- yttrium palladium germanide YPd2Ge2 (space group I4/mmm): r2SCAN highest phonon frequency 272 cm-1, mean phonon frequency 139 cm-1, Debye temperature of the mean phonon frequency 267 K, widest phonon gap 34 cm-1, zero point energy 25.9 meV/atom, isochoric specific heat at 298 K 0.267 J/(g K)
- gadolinium scandium oxide GdScO3 (space group R-3): r2SCAN highest phonon frequency 636 cm-1, highest longitudinal phonon frequency at gamma 634 cm-1, mean phonon frequency 321 cm-1, Debye temperature of the mean phonon frequency 615 K, widest phonon gap 0 cm-1, zero point energy 59.6 meV/atom
- PBr5 (space group Pbcm): r2SCAN+rVV10 highest phonon frequency 476 cm-1, highest longitudinal phonon frequency at gamma 470 cm-1, mean phonon frequency 152 cm-1, Debye temperature of the mean phonon frequency 291 K, widest phonon gap 219 cm-1, zero point energy 28.2 meV/atom
- Ca12Be17O29 (space group F-43m): r2SCAN highest phonon frequency 1102 cm-1, highest longitudinal phonon frequency at gamma 1099 cm-1, mean phonon frequency 481 cm-1, Debye temperature of the mean phonon frequency 923 K, widest phonon gap 49 cm-1, zero point energy 89.5 meV/atom
- LuVO3 perovskite: r2SCAN+U highest phonon frequency 668 cm-1, highest longitudinal phonon frequency at gamma 667 cm-1, mean phonon frequency 355 cm-1, Debye temperature of the mean phonon frequency 682 K, widest phonon gap 45 cm-1, zero point energy 66.1 meV/atom
- chalcopyrite MgGeSb2: r2SCAN+rVV10 highest phonon frequency 275 cm-1, highest longitudinal phonon frequency at gamma 275 cm-1, mean phonon frequency 156 cm-1, Debye temperature of the mean phonon frequency 300 K, widest phonon gap 55 cm-1, zero point energy 29.1 meV/atom
- La3InCrS7 (space group P1): r2SCAN highest phonon frequency 366 cm-1, highest longitudinal phonon frequency at gamma 366 cm-1, mean phonon frequency 179 cm-1, Debye temperature of the mean phonon frequency 344 K, widest phonon gap 28 cm-1, zero point energy 33.3 meV/atom
- Mg2ScCr3Se8 (space group R-3m): r2SCAN highest phonon frequency 318 cm-1, highest longitudinal phonon frequency at gamma 307 cm-1, mean phonon frequency 182 cm-1, Debye temperature of the mean phonon frequency 348 K, widest phonon gap 0 cm-1, zero point energy 33.8 meV/atom
- monoclinic K2AgF4: r2SCAN highest phonon frequency 452 cm-1, highest longitudinal phonon frequency at gamma 452 cm-1, mean phonon frequency 194 cm-1, Debye temperature of the mean phonon frequency 371 K, widest phonon gap 57 cm-1, zero point energy 36.0 meV/atom
- lithium strontium nitride LiSrN (space group P42/mmc): r2SCAN highest phonon frequency 647 cm-1, highest longitudinal phonon frequency at gamma 647 cm-1, mean phonon frequency 290 cm-1, Debye temperature of the mean phonon frequency 557 K, widest phonon gap 102 cm-1, zero point energy 54.0 meV/atom
- CaMgSn (space group P4/nmm): r2SCAN (remark: may be too low, without LO-TO splitting) highest phonon frequency 268 cm-1
- cesium neodymium telluride CsNdTe2 (space group R-3m): r2SCAN+rVV10 highest phonon frequency 160 cm-1, highest longitudinal phonon frequency at gamma 160 cm-1, mean phonon frequency 84 cm-1, Debye temperature of the mean phonon frequency 161 K, widest phonon gap 0 cm-1, zero point energy 15.6 meV/atom
- ordered Mg0.5Zn0.5SiP2 (space group I-4): r2SCAN highest phonon frequency 512 cm-1, highest longitudinal phonon frequency at gamma 512 cm-1, mean phonon frequency 292 cm-1, Debye temperature of the mean phonon frequency 560 K, widest phonon gap 34 cm-1, zero point energy 54.3 meV/atom
- barium copper zinc arsenide Ba3Cu2Zn2As4 (space group P-3m1): r2SCAN+rVV10 (remark: may be too low, without LO-TO splitting) highest phonon frequency 201 cm-1
- potassium chromium oxide KCr3O8 (space group C2/m): r2SCAN+U highest phonon frequency 1039 cm-1, highest longitudinal phonon frequency at gamma 1036 cm-1
- KBC4N4 (space group I41/a): r2SCAN highest phonon frequency 2301 cm-1, mean phonon frequency 593 cm-1, Debye temperature of the mean phonon frequency 1137 K, widest phonon gap 1326 cm-1, zero point energy 110.3 meV/atom, isochoric specific heat at 298 K 1.10 J/(g K)
- FeAl2TeO8 (space group Cmmm): r2SCAN+U highest phonon frequency 857 cm-1, mean phonon frequency 466 cm-1, Debye temperature of the mean phonon frequency 895 K, widest phonon gap 0 cm-1, zero point energy 86.8 meV/atom, isochoric specific heat at 298 K 0.542 J/(g K)
- FePS (space group Pmn21): r2SCAN highest phonon frequency 456 cm-1, mean phonon frequency 316 cm-1, Debye temperature of the mean phonon frequency 607 K, widest phonon gap 0 cm-1, zero point energy 58.9 meV/atom, isochoric specific heat at 298 K 0.516 J/(g K)
- Mn(BF4)F (space group C2/c): r2SCAN+U highest phonon frequency 1168 cm-1, highest longitudinal phonon frequency at gamma 1168 cm-1
- zirconium nickel antimonide Zr5NiSb3 (space group P63/mcm): r2SCAN highest phonon frequency 269 cm-1, mean phonon frequency 149 cm-1, Debye temperature of the mean phonon frequency 286 K, widest phonon gap 0 cm-1, zero point energy 27.7 meV/atom, isochoric specific heat at 298 K 0.243 J/(g K)
- SrP8N14 (space group Cmcm): r2SCAN highest phonon frequency 1580 cm-1, highest longitudinal phonon frequency at gamma 1580 cm-1, mean phonon frequency 620 cm-1, Debye temperature of the mean phonon frequency 1190 K, widest phonon gap 10 cm-1, zero point energy 115.3 meV/atom
- CsCl-type ScPt: r2SCAN highest phonon frequency 295 cm-1, mean phonon frequency 128 cm-1, Debye temperature of the mean phonon frequency 246 K, widest phonon gap 55 cm-1, zero point energy 23.9 meV/atom, isochoric specific heat at 298 K 0.199 J/(g K); vs experiment: Debye temperature 227 K (CsCl type, calorimetric, extrapolated to 0 K)
- SmScO3 (space group Pnma): r2SCAN highest phonon frequency 676 cm-1, highest longitudinal phonon frequency at gamma 676 cm-1, mean phonon frequency 328 cm-1, Debye temperature of the mean phonon frequency 629 K, widest phonon gap 45 cm-1, zero point energy 61.0 meV/atom
- lanthanum copper titanium sulfide La2CuTiS5 (space group Cmc21): r2SCAN highest phonon frequency 369 cm-1, highest longitudinal phonon frequency at gamma 369 cm-1, mean phonon frequency 194 cm-1, Debye temperature of the mean phonon frequency 372 K, widest phonon gap 11 cm-1, zero point energy 36.1 meV/atom
- strontium indium nitride SrIn2N2 (space group P63/mmc): r2SCAN highest phonon frequency 521 cm-1, highest longitudinal phonon frequency at gamma 515 cm-1, mean phonon frequency 252 cm-1, Debye temperature of the mean phonon frequency 483 K, widest phonon gap 100 cm-1, zero point energy 46.8 meV/atom
- Ca2N (space group R-3m): r2SCAN+rVV10 highest phonon frequency 488 cm-1, mean phonon frequency 253 cm-1, Debye temperature of the mean phonon frequency 486 K, widest phonon gap 0 cm-1, zero point energy 47.1 meV/atom, isochoric specific heat at 298 K 0.692 J/(g K)
- BaCaAgBi intermetallic (space group F-43m): r2SCAN+rVV10 highest phonon frequency 156 cm-1, highest longitudinal phonon frequency at gamma 137 cm-1, mean phonon frequency 80 cm-1, Debye temperature of the mean phonon frequency 153 K, widest phonon gap 11 cm-1, zero point energy 14.9 meV/atom
- BaY2Si2O7F2 (space group P-1): r2SCAN highest phonon frequency 1079 cm-1, highest longitudinal phonon frequency at gamma 1079 cm-1, mean phonon frequency 400 cm-1, Debye temperature of the mean phonon frequency 767 K, widest phonon gap 135 cm-1, zero point energy 74.3 meV/atom
- niobium nickel carbide Nb3Ni3C (space group Fd-3m): r2SCAN highest phonon frequency 676 cm-1, mean phonon frequency 235 cm-1, Debye temperature of the mean phonon frequency 450 K, widest phonon gap 304 cm-1, zero point energy 43.6 meV/atom, isochoric specific heat at 298 K 0.328 J/(g K)
- barium magnesium zirconium selenide Ba2MgZrSe5 (space group Cmc21): r2SCAN+rVV10 highest phonon frequency 360 cm-1, highest longitudinal phonon frequency at gamma 360 cm-1, mean phonon frequency 135 cm-1, Debye temperature of the mean phonon frequency 258 K, widest phonon gap 50 cm-1, zero point energy 25.0 meV/atom
- olivine-type NaGdGeO4: r2SCAN highest phonon frequency 844 cm-1, highest longitudinal phonon frequency at gamma 844 cm-1, mean phonon frequency 337 cm-1, Debye temperature of the mean phonon frequency 646 K, widest phonon gap 111 cm-1, zero point energy 62.6 meV/atom
- Na3BO3 (space group P21/c): r2SCAN highest phonon frequency 1313 cm-1, highest longitudinal phonon frequency at gamma 1313 cm-1, mean phonon frequency 406 cm-1, Debye temperature of the mean phonon frequency 779 K, widest phonon gap 288 cm-1, zero point energy 75.5 meV/atom